DFT results

Within spin-polarised G0W0 from r²SCAN (with r²SCAN+U's spin-orbit coupling added), SrNi4O8 (space group R-3m) (start: r²SCAN) is found to have a splitting of the conduction edge between the spins by G0W0 from r2SCAN with spin-orbit coupling of 0.00 eV and a margin from the conduction edge up to the lowest empty d level by G0W0 from r2SCAN with spin-orbit coupling of 0.00 eV.

MnGeO$_4$ (space group I4$_1$md) (start: r²SCAN) was studied in spin-polarised G0W0 from r²SCAN (with PBEsol+U's spin-orbit coupling added), where its splitting of the conduction edge between the spins by G0W0 from r2SCAN with spin-orbit coupling equals 0.00 eV and its margin from the conduction edge up to the lowest empty d level by G0W0 from r2SCAN with spin-orbit coupling equals 0.00 eV.